Compound & Symmetry & Theory & Result \\
\hline
CoPd$_7$ & #225 & LDA & conventional cell volume (Z = 4) 441.9 Å³; volume per atom 13.81 Å³ \\
Nb$_3$TiSi$_2$Sn$_2$ & #187 & MACE-MPA-0 (machine-learned potential) & unit cell volume 302.5 Å³; number of formula units Z 2 \\
Al7As3Sb4 & Cm & r²SCAN & cell volume 741.3 Å³; number of atoms in the cell 28 \\
GeAs$_4$STe$_6$ & #164 & r2SCAN+rVV10 & unit cell volume 320.7 Å³; number of formula units Z 1 \\
Nb$_4$Co$_5$Bi$_5$ & #82 & r²SCAN & volume of the conventional unit cell 541.8 Å³; number of atoms in the cell 28 \\
CaPb3 & Pm-3m & AM05 & unit cell volume 118.3 Å³; number of formula units Z 1 \\
SiSn & #166 & PBE & unit cell volume (hexagonal axes) 333.1 Å³; number of formula units Z 6 \\
ZrNb$_3$Mn$_4$Si$_4$ & #6 & r²SCAN & unit cell volume 176.4 Å³; number of formula units Z 1; volume per atom 14.70 Å³ \\